Computed values

LaSn (Cmcm) by PBEsol + SOC => λ 0.30, percentage of the electron-phonon coupling constant λ from the three lowest branches 39 %, SC transition temperature (Tc) 0.00 K, anisotropic superconducting transition temperature 0.00 K, Sommerfeld constant γ including the electron-phonon factor (1 + λ) 4.8 mJ/(K² mol of formula units), density of states at the Fermi level for both spins 0.78 per eV per atom
InAuNb4 (Cmmm, no. 65) by r2SCAN => λ 0.45, percentage of the electron-phonon coupling constant λ from the three lowest branches 13 %, SC transition temperature (Tc) 0.69 K, anisotropic superconducting transition temperature 0.81 K, critical temperature Tc estimated with McMillan's equation 0.79 K, Allen–Dynes Tc 0.81 K